Simulation summary

According to r²SCAN+rVV10, Rb2KPaS4 (space group P2/m) has an energy above the hull (EAH) of 28 meV/atom, an atomisation energy per atom of 4.42 eV atom⁻¹, a crystallographic density D_x of 3.94 g/cm³ and a SOC-corrected formation energy of -1.709 eV atom⁻¹.